{"compound": "(001)-oriented As₄CdGa₂Sn surface", "space_group": "I-42m", "system": "a half-occupied layer of Ga termination above 2 As, from the bulk band edges", "method": "r2SCAN+rVV10", "surface ionization potential (IP) [eV]": 4.8}
{"compound": "(11-20)-oriented O₆SbTeTl surface", "space_group": "P312", "system": "5.3 Å film", "method": "HISS", "surface ionization potential (IP) [eV]": 7.8}
{"compound": "Pd3PtS4", "space_group": "P42/m", "system": "(101) surface, ending in Pd over 2 S, from the bulk band edges", "method": "HSE06", "surface ionization potential (IP) [eV]": 6.0}
{"compound": "(100)-oriented AsGa₅N₂P₂ surface", "space_group": "Imm2", "system": "7.3 Å film", "method": "HSE06", "surface ionization potential (IP) [eV]": 5.0}
{"compound": "(11-20)-oriented CaHSbZn surface", "space_group": "R-3m", "system": "4.3 Å film", "method": "HSE06", "surface ionization potential (IP) [eV]": 5.2}
{"compound": "(0001)-oriented LuRbS₂ surface", "space_group": "R-3m", "system": "a half-occupied layer of Rb termination above S, from the bulk band edges", "method": "r2SCAN+rVV10", "remark": "The ionisation energy lies outside the usual range, so it may be wrong", "surface ionization potential (IP) [eV]": 1.6}
{"compound": "(10-14)-oriented rhombohedral La₂MnNiO₆ surface", "space_group": "R-3", "system": "2 O termination above La₂NiMnO₂, from the bulk band edges", "method": "r2SCAN+U", "surface ionization potential (IP) [eV]": 6.0}
{"compound": "(001)-oriented F₂Mg₅O₈Si₂ surface", "space_group": "P2₁/c", "system": "O termination above MgO, from the bulk band edges", "method": "r2SCAN", "surface ionization potential (IP) [eV]": 8.1}
{"compound": "(001)-oriented aragonite-type CO₃Sr surface", "system": "SrO termination above 2 O, from the bulk band edges", "method": "HSE06", "surface ionization potential (IP) [eV]": 5.8}
{"compound": "Mg4CuO5", "space_group": "I4/mmm", "system": "(110) surface, 4.2 Å film", "method": "r2SCAN", "surface ionization potential (IP) [eV]": 4.5}
{"compound": "(010)-oriented CdMg₂O₃ surface", "space_group": "Cc", "system": "MgCdO termination above O, from the bulk band edges", "method": "r2SCAN", "surface ionization potential (IP) [eV]": 5.9}
{"compound": "(10-1)-oriented BaP₂ surface", "space_group": "P2₁/c", "system": "Ba termination above P, from the bulk band edges", "method": "r2SCAN+rVV10", "surface ionization potential (IP) [eV]": 3.9}
{"compound": "Sr2BiGaO6", "space_group": "I4/m", "system": "(001) surface, ending in Sr2O2 over BiGaO4, from the bulk band edges", "method": "HSE06", "surface ionization potential (IP) [eV]": 5.0}
{"compound": "Rb2Nb3Cl9", "space_group": "C2/m", "system": "(001) surface", "method": "r2SCAN", "surface ionization potential (IP) [eV]": 4.7}
{"compound": "(100)-oriented C₁₀H₁₃O₁₁Pr surface", "space_group": "P-1", "system": "H (out of CH₂O₂) termination above H (out of 3 H), 2 O, a half-occupied layer of O, 2 H (out of 3 H), H, CHO₂ (out of CH₂O₂) and O, from the bulk band edges", "method": "HSE06", "remark": "4f levels left out", "surface ionization potential (IP) [eV]": 7.5}
{"compound": "(010)-oriented BaF₄Fe surface", "space_group": "Cmc2₁", "system": "F termination above F and Ba, from the bulk band edges", "method": "r2SCAN+U", "surface ionization potential (IP) [eV]": 5.1}
{"compound": "(110)-oriented GeS₃Si surface", "space_group": "P2₁/c", "system": "Ge termination above 2 S, from the bulk band edges", "method": "HSE06", "surface ionization potential (IP) [eV]": 6.0}
{"compound": "(111)-oriented C₁₈H₃₂MnN₂O₈P₂ surface", "space_group": "P-1", "system": "a half-occupied layer of H termination above H, from the bulk band edges", "method": "HSE06", "surface ionization potential (IP) [eV]": 5.1}
{"compound": "(11-20)-oriented F₁₄Sr₄Zn₃ surface", "space_group": "P-62m", "system": "2 F termination above 2 F and Sr₄F₂, from the bulk band edges", "method": "HSE06", "surface ionization potential (IP) [eV]": 8.9}
{"compound": "(100)-oriented Ge₂MoO₆ surface", "space_group": "C2/c", "system": "a half-occupied layer of O termination above Ge, a half-occupied layer of O and O, from the bulk band edges", "method": "HSE06", "surface ionization potential (IP) [eV]": 6.9}
{"compound": "(1-11)-oriented Ag₂BaGeS₃Se surface", "space_group": "P1", "system": "2 S termination above BaAg₂Ge, from the bulk band edges", "method": "r2SCAN+rVV10", "surface ionization potential (IP) [eV]": 4.8}
{"compound": "(010)-oriented AlGa₂P₃ surface", "space_group": "Cc", "system": "5.8 Å film", "method": "PBEsol", "surface ionization potential (IP) [eV]": 5.5}
{"compound": "(11-20)-oriented BaCu₂Se₂ surface", "space_group": "P-3m1", "system": "4.2 Å film", "method": "PBEsol", "surface ionization potential (IP) [eV]": 3.4}
{"compound": "Bi₂Ga₂Sb₂Te₉", "space_group": "C2/m", "system": "2D slab, 2 layers", "method": "SG4", "surface ionization potential (IP) [eV]": 4.7}
{"compound": "(110)-oriented O₄Pb₃ surface", "space_group": "P4₂/mbc", "system": "Pb termination above O, from the bulk band edges", "method": "HSE06", "surface ionization potential (IP) [eV]": 5.3}
{"compound": "(112)-oriented AuBiNa₄ surface", "space_group": "I4₁/amd", "method": "r2SCAN", "surface ionization potential (IP) [eV]": 3.2}
{"compound": "YMgZrN3", "space_group": "Cmcm", "system": "(023) surface", "method": "r2SCAN", "surface ionization potential (IP) [eV]": 2.8}
{"compound": "Cu2ZnIn2S5", "space_group": "C222", "system": "(011) surface", "method": "r2SCAN+rVV10", "surface ionization potential (IP) [eV]": 5.3}
{"compound": "(010)-oriented AlGa₃N₄ surface", "space_group": "Cm", "system": "7.9 Å film", "method": "PBE0@PBE", "surface ionization potential (IP) [eV]": 7.0}
{"compound": "(001)-oriented Cl₇CsTi₂ surface", "space_group": "P2₁/m", "system": "CsCl₃ termination above Ti₂Cl, from the bulk band edges", "method": "r2SCAN+U+rVV10", "surface ionization potential (IP) [eV]": 5.9}
{"compound": "(100)-oriented Hg₄Se₂Te₃Zn surface", "space_group": "Imm2", "system": "6.6 Å film", "method": "PBEsol+D3", "surface ionization potential (IP) [eV]": 5.0}
{"compound": "(110)-oriented O₇VY₃ surface", "space_group": "C222₁", "system": "O termination above 2 O, from the bulk band edges", "method": "r2SCAN", "surface ionization potential (IP) [eV]": 6.6}